Computed values

[r²SCAN0] La₂Ca₅O₆ [R3̄m, No. 166] (remark: the magnetic order is undecided): largest atomic moment = 0.25 μB, magnetisation = 0.11 T, lead of parallel spins over the best other order = 0.0 meV per magnetic atom
[r2SCAN] Co5Zn4 [I4/mmm]: largest atomic moment = 1.75 μB, magnetisation = 0.88 T, size of the spin polarisation at Fermi level = 30 %, lead of parallel spins over the best other order = 47.5 meV per magnetic atom